DFT results

Q: What does r²SCAN give for Ca2Ru3O8 in C2/m, #12?
A: The elastic constant C44 is 45.7 GPa, the elastic constant C55 is 50.0 GPa, the elastic constant C66 is 29.7 GPa, the elastic constant C15 is -1.4 GPa, the elastic constant C25 is 1.9 GPa and the elastic constant C35 is -6.2 GPa.